Computed values

| Formula | Symmetry | Theory | Remark | Result |
|---|---|---|---|---|
| orthorhombic Cu1 F4 Rh1 | Cmmm | r2SCAN+D3(BJ) | - | magnetic moment per formula unit 0.00 μB |
| monoclinic C2 Hf5 | Cm | r2SCAN meta-GGA | - | total spin moment 0.00 μB per formula unit |
| cubic Co2 Ge1 V1 | Fm-3m | DFT-LDA | - | total spin moment 2.23 μB per formula unit |
| monoclinic Cd8 Mg8 S1 Se12 Te3 | C2 | HSEsol | - | magnetic moment 0.00 μB/formula unit |
| orthorhombic Ag1 As1 Eu4 | Cmmm | optB88-vdW+U | another spin order may be lower | magnetic moment 29.56 μB/formula unit |
| full-Heusler MnCo2Ge | - | DFT (PBEsol) | - | total magnetic moment 5.00 μB/formula unit |
| monoclinic Mg31 P32 Ru32 Tl1 | Cm | DFT (PBEsol) | - | net magnetic moment 0.00 μB/formula unit |
| K2NpO4 | I4/mmm | r2SCAN meta-GGA | - | magnetic moment 0.00 μB/formula unit |
| hexagonal Ba3 Fe2 Ir1 O9 | P6_3mc | r2SCAN+U | - | magnetic moment 3.0 μB/formula unit |
| Ca3SnN | Pm-3m | r2SCAN+rVV10 | - | net magnetic moment 0.44 μB per formula unit |
| BaCH4 | Pnma | r2SCAN meta-GGA | - | total spin moment per formula unit 0.00 μB |
| SnGeSe2 | P213 | r2SCANh | - | magnetic moment per formula unit 0.00 μB |